Calculated properties

Calculations on mobile electrons in orthorhombic BaO₆Si₂Sn [Cmcm] with r2SCAN+SOC yield a maximum power factor per unit relaxation time (PF/τ) at 300 K of 7.4 ×10¹⁰ W/(m K² s), a maximum power factor per unit relaxation time (PF/τ) at 600 K of 18 ×10¹⁰ W/(m K² s) and a maximum power factor per unit relaxation time (PF/τ) at 900 K of 32 ×10¹⁰ W/(m K² s).